CdPbHg4Se2Te4 in C2
functional: r2SCAN+rVV10
hole conductivity effective mass (directional harmonic mean): 0.538 m_0

KHSe in P21/m, monoclinic
functional: BEEF-vdW
remark: doubtful: it relaxed to a cell whose proportions differ from the given one's by over 8%
hole conductivity effective mass (directional harmonic mean): 0.997 m_0
G_VRH: 5.96 GPa
E_Hill: 15.33 GPa
Poisson's ratio νH in the Hill approximation: 0.285
polycrystalline longitudinal sound velocity: 2.895 km s⁻¹

GaOBr in Pmmn, orthorhombic
functional: rev-vdW-DF2
remark: doubtful
hole conductivity effective mass (directional harmonic mean): 1.244 m_0

Mg3HgSe4 in Cm, monoclinic
functional: HSE
hole conductivity effective mass (directional harmonic mean): 0.352 m_0